| compound | space group | case | theory | remark | result |
|---|---|---|---|---|---|
| VWN$_{2}$ | P3m1 | nickel-on-vanadium substitution (Ni$_\text{V}$) (site 3 of 3), 1/12 substitution | DFT-r2SCAN | - | density of states within about 0.4 eV of the Fermi level 0.454 states/eV per atom |
| MoCoB$_{2}$ | Pnma | - | SevenNet-l3i5 (machine-learned potential) | without LO-TO splitting | top optical phonon 863 cm⁻¹ |
| LiAg2PuO4 | P2/m | - | r²SCAN shifted to the HSE06 gap | - | refractive index at long wavelengths 2.26; electronic permittivity 5.12; refractive index at 589 nm 2.38; birefringence at long wavelengths 0.266; birefringence at 589 nm 0.305; onset of direct absorption at 1 per μm 3.04 eV |
| HfZrO$_{4}$ | Pc | defect pair of an oxygen vacancy and an oxygen vacancy (V$_\text{O}$–V$_\text{O}$), modeled as an ordered alloy | DFT-HSE06 | - | binding energy (positive if they attract) (Fermi level at the host's own trapped hole's level) -0.10 eV; binding energy (positive if they attract) (Fermi level at mid-gap) -0.10 eV; binding energy (positive if they attract) (Fermi level at the conduction band's bottom) 0.32 eV; binding energy (positive if they attract) (between neutral defects) 0.01 eV |
| a-SiO$_{2}$/largely crystalline HfO$_{2}$ with a layer of (Be,Mg)O$_{x}$, Be:Mg = 50:50, at 10.9×10¹⁴ cations/cm² | - | - | r²SCAN with HSE06's opening | a learned potential made the glass; this method failed its lab check | calculated slab gap 4.863 eV |
| IrPd$_{4}$Al$_{5}$ | P4/mmm | - | DFT-r2SCAN | - | wavelength (dip in reflectance) 480 nm; reflectance (dip in reflectance) 25 % |
| NaPbMnCl$_{6}$ | C2 | - | r²SCAN+U+rVV10 | - | field gradient Vzz (Na) 0.31 ×10²¹ V/m²; field gradient's asymmetry (Na) 0.35; quadrupole coupling size (Na) 0.779 MHz; highest NQR line (Na) 0.398 MHz; field gradient Vzz (Pb) 14.5 ×10²¹ V/m²; field gradient's asymmetry (Pb) 0.05 |
| K3Li(SeO4)2 | P-3m1 | - | r²SCAN shifted to the HSE06 gap | - | onset of direct absorption at 1 per μm 6.79 eV; calculated onset above band gap 0.81 eV; onset of direct absorption at 10 per μm 7.07 eV; direct absorption at 589 nm 0.00 per μm; efficiency of an ideal solar cell 0.5 μm thick by direct absorption 0.0 % |
| Ag$_{2}$GeSeS$_{2}$ | Cc | - | DFT-r2SCAN | - | bulk modulus 51 GPa |
| In$_{2}$Se$_{3}$ | I4$_{1}$md | absolute temperature 300 K | r²SCAN+rVV10 | - | frequency below which heat is carried (50%) 19 cm-1; frequency below which heat is carried (90%) 110 cm-1 |
| PbS | R3m | - | DFT-PBEsol | doubtful: the cell is unstable against strain in DFT | elastic constant C11 56.95 GPa; elastic constant C12 59.26 GPa; elastic constant C13 4.71 GPa; elastic constant C33 50.86 GPa; elastic constant C44 11.19 GPa |
| Cs2Cu5Se4 | Cmcm | - | DFT-r2SCAN | - | nearest neighbours (Cu–Se) 2.36 Å; nearest neighbours (Cs–Se) 3.58 Å |